First-principles data

CoCr3Te6 [P-31m] / r²SCAN / formation energy: -0.34 eV/atom
Cu2O5S2Sc2Sr3 [I4/mmm] / revPBE+D3 / formation energy: -2.45 eV/atom
BSc2 [Fd-3m] / GGA-PBEsol / formation energy: -0.01 eV/atom
Cu7Mg2Y3 [R-3m] / r²SCAN / formation energy: -0.13 eV/atom
BaNb2O11P2 [R-3c] / HSE / formation energy: -2.75 eV/atom
Mn3Rb2S4 [Ibam] / r2SCAN+rVV10 / formation energy: -1.31 eV/atom
ClISr [P4/nmm] / AM05 / formation energy: -2.28 eV/atom
Pt5Al [P4/mmm] / LDA+SOC (remark: doubtful: it includes the strain energy of another functional's geometry) / formation energy: -0.36 eV/atom